rhombohedral GeNbP3O12 (R3c)
functional: r2SCAN
distance to the convex hull: 1 meV atom⁻¹
cohesive energy of the solid: 5.61 eV atom⁻¹
ρ_calc: 3.33 g/cm³

orthorhombic Cu5Pt5Sr2 (Pmmm)
functional: r2SCAN
compression modulus: 139 GPa

monoclinic YSeO3F (P2_1/m), point defect V_O, Wyckoff site 2e at 0.08, 0.25, 0.48, growth conditions giving the lowest defect formation energy
functional: r²SCAN with HSE06 band edges
remark: further charges may be stable
E_form (EF at midgap): 1.61 eV

Ti3MoCuNi (I4/mmm), +1% biaxial strain in the (110) plane
functional: CHGNet 0.3.0 (machine-learned potential)
lowest optical phonon frequency at Γ (imaginary shown as negative): -28.90 cm⁻¹

Sr2YNbO6 (P21/c), electrons
functional: HSE06 + spin-orbit coupling
maximum S²σ/τ at room temperature: 23 ×10¹⁰ W/(m K² s)
maximum S²σ/τ at 600 K: 52 ×10¹⁰ W/(m K² s)
maximum S²σ/τ at 900 K: 74 ×10¹⁰ W/(m K² s)

Ba2ThHfO6 (I4/m)
functional: r2SCAN
E(VB) − E(VB−1): 0.00 eV

(110) tetragonal Cu2Au3Ge surface (P4/mmm), 4.4 Å thick layer
functional: HSE06
remark: doubtful: it includes the strain energy of another functional's geometry
specific surface energy: 0.84 J/m2

alpha-V3S
functional: r2SCAN
density of states at the Fermi level: 0.76 per eV per atom

IrPS (P213), Br on S's site
functional: HSE06
E(0/+1) - E_VBM: 2.35 eV
E_CBM - E(0/+1): 0.36 eV
E(−1/0) - E_VBM: 2.69 eV
E_CBM - E(−1/0): 0.02 eV

trigonal GaIn2As2Sb (P3m1), under uniaxial strain of +0.8% in the [0001] direction
functional: r²SCAN+SOC
cell volume per atom: 28.8 Å³/atom

triclinic C11H11ClN2O2S (P-1)
functional: HSE06
computed VBM–CBM gap: 3.91 eV

tetragonal Ni2UB2C (I4/mmm)
functional: r2SCAN
cell volume per atom: 10.8 Å³/atom

tetragonal InZn4Cu15 (P4/mmm)
functional: r2SCAN
worst-axis ρ0λ: 9.18 ×10⁻¹⁶ Ω m²

monoclinic Ti3Co3Te2O16 (Cm)
functional: HSE06
size of the largest magnetic moment inside any cobalt atomic sphere: 2.60 Bohr magnetons

tetragonal RuCuSr2O6 (I4/m)
functional: r2SCAN
Pugh ratio (K/G): 2.10
longitudinal sound velocity vL: 6.15 km s⁻¹
sound velocity vT (shear mode): 3.32 km s⁻¹
average sound velocity: 3.70 km s⁻¹
θ_Debye: 481 K
minimum phonon thermal conductivity: 1.4 W m-1 K-1

monoclinic InTlRb2Br4 (P2/m)
functional: r²SCAN+rVV10
distance to the convex hull: 42 meV atom⁻¹
cohesive energy of the solid: 2.95 eV atom⁻¹
ρ_calc: 4.43 g/cm³
formation energy per atom including spin-orbit coupling: -1.354 eV atom⁻¹

CaNi2As2 (I4/mmm)
functional: revTPSS
magnetic moment: 0.00 μ_B/atom

tetragonal Cd4Te2SeS (I-42m), point defect V_Se
functional: DD-RSH-CAM
remark: further charges may be stable
E(0/+2) - E_VBM: 1.29 eV
E_CBM - E(0/+2): 0.47 eV

ZnTiN2 (Pna21), (100) surface
functional: r2SCAN
surface ionization potential: 4.49 eV

tetragonal Au4SrBaO4 (I-4m2)
functional: r²SCAN+D3(BJ)-ATM
cell volume per atom: 18.1 Å³/atom

triclinic P4O7Se (P-1)
functional: DD-RSH-CAM with spin-orbit coupling
computed energy by which the lowest direct gap exceeds the band gap with the DD-RSH-CAM functional: 0.14 eV

BaAg3In2 (P6/mmm)
functional: r2SCAN
number of 5p electrons per barium atom in filled states: 6.0
barycentre of the filled part of the Ba 5p band referenced to the Fermi energy: -14.16 eV
number of 4d electrons per silver atom in filled states: 9.8
barycentre of the filled part of the Ag 4d band referenced to the Fermi energy: -5.02 eV
number of 5s electrons per indium atom in filled states: 1.5
barycentre of the filled part of the In 5s band referenced to the Fermi energy: -5.65 eV

tetragonal Pt3MnSr2Ge4 (P-4m2)
functional: r2SCAN
number of 3d electrons per manganese atom in filled states: 5.6
barycentre of the filled part of the Mn 3d band referenced to the Fermi energy: -3.13 eV
number of 5d electrons per platinum atom in filled states: 9.1
barycentre of the filled part of the Pt 5d band referenced to the Fermi energy: -3.74 eV
number of 4s electrons per germanium atom in filled states: 1.6
barycentre of the filled part of the Ge 4s band referenced to the Fermi energy: -8.86 eV

orthorhombic AlRhRuSc (Pmmm)
functional: r2SCAN
shear modulus μ: 86.4 GPa
Young's modulus E: 223 GPa
negative ratio of transverse to axial strain: 0.29
ρ_calc: 7.78 g/cm³
incompressibility K: 180 GPa
universal anisotropy: 0.16